Computed values

* β-barium hexafluorozirconate, Va_{F} defect, Wyckoff 16o, x = 0.19, y = 0.13, z = 0.75: r2SCAN with HSE06 band edges number of unpaired electrons per defect of charge +1 0.00, number of unpaired electrons per defect of charge 0 1
* O10Sr4Zr3 (Pbca, #61): r2SCAN theoretical E_gap 4.28 eV
* Pt4SrY (F-43m, #216): r2SCAN volume-normalized absorption cross section of a small nanosphere in water (400–700 nm) 15 μm²/μm³, volume-normalized absorption cross section of a small nanosphere in water (700–1350 nm) 5.3 μm²/μm³
* AgGeO5Sb (C2/c, #15), positive charge carriers (holes): r2SCAN + SOC (remark: The undoped crystal's own electrons and holes change the coefficient by 10 μV/K or more up to 10¹⁸ per cm³ at 600 K and up to 10²⁰ at 900 K, and the second set's often at heavier doping and lower temperature too. Those values, of which some even have their sign reversed, hang on the gap, and on giving electrons and holes the same relaxation time. r2SCAN usually makes a gap too narrow. HSE06 gives these bands a gap of 2.05 eV; The holes are so heavy that they may hop rather than move in bands, which the calculation assumes) Seebeck coefficient at 900 K and a carrier concentration of 1e+18 cm⁻³ -436 uV/K, Seebeck coefficient at 900 K and a carrier concentration of 1e+19 cm⁻³ 87 uV/K, Seebeck coefficient at 900 K and a carrier concentration of 1e+20 cm⁻³ 457 uV/K, Seebeck coefficient at 900 K and a carrier concentration of 1e+21 cm⁻³ 269 uV/K
* AuCo3Fe8 (P4/mmm, #123), start: r²SCAN: G₀W₀@r2SCAN G0W0 electron lifetime at 2 eV 4.7 fs, inelastic mean free path of electrons at 2 eV from one-shot GW 1.1 nm, quasihole lifetime at 2 eV from one-shot GW 8.7 fs, hole λ_inel (2 eV, G₀W₀) 1.0 nm, inelastic mean free path of electrons at 5 eV from one-shot GW 1.2 nm, G₀W₀ majority-to-minority electron IMFP ratio λ↑/λ↓ at 2 eV 41.8
* calcite-type InBO3 (R-3c), interstitial In, in the growth that favours it most: r2SCAN with HSE06 band edges (remark: further charges may be stable) formation energy at the VBM for charge state +3 -3.69 eV, formation energy at the VBM for charge state +1 2.59 eV
* MgBi2O4 (C2/m): PBEsol+D3(BJ) hole conductivity effective mass (directional harmonic mean) 0.952 m0
* FSe2SrY (P4/nmm, #129): r2SCAN zz component of the Sr electric-field-gradient tensor in its principal axis system 2.68 ×10²¹ V/m², strontium electric field gradient (EFG) asymmetry parameter 0.00, absolute value of the nuclear quadrupole coupling constant of strontium 19.7 MHz, highest Sr NQR frequency 3.29 MHz, zz component of the Y electric-field-gradient tensor in its principal axis system -8.66 ×10²¹ V/m², yttrium electric field gradient (EFG) asymmetry parameter 0.00
* Na2BrCl (R-3m): r2SCAN shortest Na–Cl bond length 2.84 angstrom, shortest Na–Br bond length 2.94 angstrom
* MnTe2 (manganese ditelluride) (Cmce, #64): r2SCAN+rVV10 net magnetic moment μ 1.06 μB/atom
* Cl15NPa6 (Im-3m, #229): HSE06 theoretical E_gap 0.98 eV
* Ir2RuY4 (R-3m, #166): r2SCAN real permittivity ε′ at 633 nm -3.3, imaginary part of the dielectric constant at a wavelength of 633 nm 13
* Sr2CoTeO6 (P21/c), Mn substituting for Co, 1 in 4: PBEsol+DMFT largest long-lived d-shell local moment in the paramagnetic state 4.761 Bohr magnetons, maximum instantaneous local moment of a d shell 4.785 Bohr magnetons
* Ge4La2MnRh3 (P-4m2, #115): r2SCAN volume per atom 18.8 Å³/atom
* MgSe2Zn (P3m1, #156): HSE06 theoretical E_gap 2.33 eV
* GaSb (F-43m), V migration by the interstitial mechanism, zinc-blende, charge +2, unpaired electrons: 3: r2SCAN migration barrier in all three dimensions 1.20 eV